DFT results

Compound	Space group	System	Functional	Remark	Result
bcc W (110) deposited on cubic ZnS (110)	-	-	r2SCAN+rVV10 with HSE06 band edges	this method failed a lab check: a barrier's change between two metals on one substrate	electron Schottky barrier 0.669 eV; hole Schottky barrier 2.73 eV
Ti₃RhIr₂	Cmmm	-	r²SCAN	-	avg. Bader charge (Ti) 1.51 e; avg. Bader charge (Rh) -1.27 e; avg. Bader charge (Ir) -1.63 e
La₃MgAlS₇	P6₃	sulfur vacancy, crystallographic site 6c, frac. coords. [0.1, 0.58, 0.27]	DD-RSH-CAM	-	ε(2+/0) − Ev 2.50 eV; Ec − ε(2+/0) 1.25 eV; ε(0/−) − Ev 3.59 eV; Ec − ε(0/−) 0.16 eV
Li₂Mg₂(SO₄)₃	Pbcn	native oxygen interstitial	r2SCAN with HSE06 band edges	-	ZPL position for electron capture by a center of charge 0 3.95 eV; structural relaxation energy after a defect of charge 0 captures an electron 4.25 eV
YScN₂	P4/mmm	-	HSE06 + SOC	-	undoped Seebeck coefficient at 600 K in the density-of-states scattering model -474 μV/K; undoped Seebeck coefficient at 900 K in the density-of-states scattering model -363 μV/K
Mg3Nb2O8	C2/m	-	r2SCAN + SOC	-	hole-band spin splitting 0.00 meV; VB spin-splitting coefficient α 0.00 eV Å; spin splitting ΔCB 0.00 meV; spin-splitting coefficient α for conduction electrons 0.00 eV Å
MgWO₄ (010) grown on SnO₂ (100), fit 2	-	-	r2SCAN+rVV10	-	W_sep 0.878 J/m^2; shortest interatomic distance across the interface 1.98 Å; interface dipole Δ -1.33 eV
Cs₅TaO₄Cl₂	Amm2	-	HSE06	-	calculated Eg^dir 5.34 eV; calculated band-gap energy (incl. SOC) 5.33 eV; calculated direct gap Eg,dir with spin-orbit coupling included 5.33 eV
B20 MnSi	P213	gap: HSE06, wavelength: 248, period: 100, width: 30, height: 150	r2SCAN, with independent particles	-	refractive index n of the film at 248 nm 3.03; Im(ñ) of the film at 248 nm 1.81
NbOsSb	F4̄3m	-	GGA-PBEsol	-	E_f -0.24 eV per atom
CrB-type niobium monoboride	-	boron vacancy hopping, path: the easiest	r2SCAN on a learned potential's paths	-	Em 1.61 eV
Ta (111) grown on BaSiF₆ (112̄0)	-	-	r2SCAN+rVV10	this method failed a lab check: work of separation	W_sep 0.579 J/m^2